Simulation summary

LDA run on zinc-blende aluminium arsenide (space group F-43m, #216) finished: unit-cell volume = 181.1 Å³, number of formula units Z = 4